Calculations on AlCdPdHf (space group No. 216) with PBEsol+DMFT yield an electronic heat capacity coefficient γ of 3.108 mJ/(mol K²). Calculations on PbRh4Y4Si3 (space group No. 107) with PBEsol+DMFT yield an electronic heat capacity coefficient γ of 17.27 mJ/(mol K²). With PBEsol+DMFT, we obtain for Al3CoIr2 (space group No. 164) an electronic heat capacity coefficient γ of 8.184 mJ/(mol K²). Calculations on CuClI (space group No. 2) (+1.5% axial strain along [100] at fixed cross-section) with PBEsol+DMFT yield an electronic heat capacity coefficient γ of 2.619 mJ/(mol K²). With PBEsol+DMFT, we obtain for Co2FeHf3 (space group No. 164) (under +6.75% shear between [11-20] and [1-100]) an electronic heat capacity coefficient γ of 23.622 mJ/(mol K²). With PBEsol+DMFT, we obtain for Fe6Mn (space group No. 12) (uniaxial [010] strain of +2%) (remark: not the ground state) an electronic heat capacity coefficient γ of 54.768 mJ/(mol K²). With PBEsol+DMFT, we obtain for AlFeLa2C (space group No. 123) an electronic heat capacity coefficient γ of 15.835 mJ/(mol K²). With PBEsol+DMFT, we obtain for ZnCo3Mn5Nb3 (space group No. 156) (uniaxial [0001] strain of -0.75%) an electronic heat capacity coefficient γ of 45.22 mJ/(mol K²). Calculations on a SnPd2Ti2(0001) slab (space group No. 166) (4.7 Å thick film) with PBEsol+DMFT yield an electronic heat capacity coefficient γ of 32.495 mJ/(mol K²). Calculations on NbScGe (space group No. 129) with PBEsol+DMFT yield an electronic heat capacity coefficient γ of 10.272 mJ/(mol K²). With PBEsol+DMFT, we obtain for Co2La2Mg3 (space group No. 12) an electronic heat capacity coefficient γ of 27.349 mJ/(mol K²). With PBEsol+DMFT, we obtain for Cr2InC (space group P63/mmc) (on the lattice of V2InC) an electronic heat capacity coefficient γ of 18.552 mJ/(mol K²). Calculations on Pt5Pd (space group No. 12) (under 7.5 GPa pressure) with PBEsol+DMFT yield an electronic heat capacity coefficient γ of 24.972 mJ/(mol K²). Calculations on L12 Co3Al with PBEsol+DMFT yield an electronic heat capacity coefficient γ of 41.72 mJ/(mol K²). Calculations on NiLaN2 (space group No. 123) with PBEsol+DMFT yield an electronic heat capacity coefficient γ of 6.360 mJ/(mol K²). Calculations on Fe2NiIrGe8 (space group Immm) with PBEsol+DMFT yield an electronic heat capacity coefficient γ of 43.56 mJ/(mol K²).